| Compound | Symmetry | Theory | Convex hull distance ΔE_hull [meV atom⁻¹] | Atomization energy per atom [eV per atom] | ρ [g/cc] | Formation energy per atom including spin-orbit coupling [eV per atom] |
|---|---|---|---|---|---|---|
| RbKPaCl6 | P-31c | r²SCAN+rVV10 | 32 | 4.15 | 2.97 | -2.321 |
| SrHg4F10 | I4/m | r2SCAN meta-GGA | 5 | 2.96 | 8.18 | -2.116 |